Simulation summary

Task: estimate the r2SCAN meta-GGA result for ScFePH in P4/nmm.
Answer: lightness (L*) 75, CIELAB a* -3, b* (CIELAB color) 11 and CIELAB chroma C* 12

Task: estimate the r2SCAN meta-GGA result for Sc4FeRu3 in I4/mmm.
Answer: relative change in magnetic moment per unit volumetric strain, (dM/M)/(dV/V) 1.13 and bulk modulus of elasticity 131 GPa